Crystal  Symmetry  Functional  Result
Ca5In4Al  P4/mmm  r²SCAN  elastic constant C11 51.5 GPa; elastic constant C12 30.6 GPa; elastic constant C13 32.3 GPa; elastic constant C33 49.8 GPa; elastic constant C44 42.2 GPa; elastic constant C66 41.9 GPa
LaAu3Al2  P6/mmm  PET-MAD-S 1.6 (machine-learned potential)  enthalpy of formation -0.63 eV atom⁻¹